DFT results

Ta$_2$WAlC$_2$ (space group #156), zirconium substitutional on tantalum (site 3 of 4), 1 of 16 replaced | DFT (PBEsol) (remark: doubtful: the cells may differ in a second way, such as a distortion that only some of them made, so their differences needn't come from the stated change) | electronic density of states near the Fermi level (within about 0.4 eV): 0.354 states/eV per atom
Fe$_2$Ni$_2$PdPt$_2$ (space group #12) | r2SCAN meta-GGA | net magnetization: 1.26 μB per atom
Ba$_4$CoTi$_2$O$_{10}$ (space group #64) | r2SCAN+U | ΔE$_f$: -2.95 eV/atom
CuInSeS (space group I212121) | r2SCAN shifted to the HSE06 gap | calculated energy difference ΔE (absorption onset minus band gap): 0.03 eV | direct absorption onset at α = 10 μm⁻¹: 2.20 eV | direct-transition absorption coefficient α(589 nm): 9.2 per μm | ideal PCE at 0.5 μm absorber thickness (direct transitions only): 30.3 %
CsVCl$_6$(110) (space group #216), 10.6 Å thick | BEEF-vdW | E$_{vac}$ − E$_{CBM}$: 6.45 eV
luzonite-type InGa$_3$N$_4$, CB electrons | r2SCAN with spin–orbit coupling | Seebeck coefficient at 600 K and a carrier concentration of 1e+18 cm⁻³: -330 μV K⁻¹ | Seebeck coefficient at 600 K and a carrier concentration of 1e+19 cm⁻³: -151 μV K⁻¹ | Seebeck coefficient at 600 K and a carrier concentration of 1e+20 cm⁻³: -47 μV K⁻¹
AgAuIn$_2$Se$_4$ (space group #121) | r2SCAN+rVV10 | calculated VBM–CBM gap: 0.00 eV
Mg$_2$Ag$_3$Zn$_2$ (space group #12) | r2SCAN meta-GGA | wavelength of the dip in R(λ): 610 nm | reflectivity at the dip: 65 %
BiInSe (space group #62) | r2SCAN+rVV10 | electron effective mass: 0.13 m0
BeSnAsP (space group #9) | r2SCAN meta-GGA (remark: signs depend on the cell's orientation) | electro-optical coefficient r62: 0.10 pm/V | electro-optical coefficient r31: 0.09 pm/V | electro-optical coefficient r33: 0.06 pm/V | electro-optical coefficient r21: 0.04 pm/V
Lu$_2$WO$_6$ (space group #13) | r2SCAN meta-GGA | linear strain along a (%) per 1% increase in volume: 0.35 | percentage b-axis strain at 1% volumetric strain: 0.28 | percent c-axis strain at 1% volumetric strain: 0.33
SrAg$_2$Se$_2$ (space group #164), lattice parameters set to SrAg$_2$S$_2$ values | HSE06 hybrid DFT | wavenumber of the lowest-lying optical phonon at the Brillouin zone centre (negative if imaginary): 66.53 1/cm
RbKUBr6 (space group P-31c) | r2SCAN+U | effective density of states at the valence band edge at 300 K: 1.7e+21 per cm³ | energy separation to the next valence band of the same spin: 0.00 eV | energy offset to the valence-band maximum of the other spin channel: 0.81 eV
BaBi$_2$Al$_2$O$_7$ (space group #155) | r2SCAN meta-GGA | maximum polar-mode LO frequency ω$_{LO}$: 961 1/cm
GdYO$_2$(OH)$_2$ (space group #6) | r2SCAN meta-GGA | EFG tensor eigenvalue V$_{zz}$ for Gd: -3.41 ×10²¹ V/m² | η of the EFG at Gd: 0.59 | Gd quadrupolar coupling constant C$_Q$ (absolute value): 105 MHz | highest Gd NQR frequency: 55.2 MHz | EFG tensor eigenvalue V$_{zz}$ for Y: -2.09 ×10²¹ V/m² | η of the EFG at Y: 0.63
Sr$_2$CoO$_2$Cl$_2$ (space group #139), temp. 600 K | r2SCAN+U | κ$_{ph}$ ∥ a: 2.6 W m-1 K-1 | κ$_L$ along b: 2.6 W m-1 K-1 | c-axis phonon thermal conductivity k$_{ph}$: 0.61 W m-1 K-1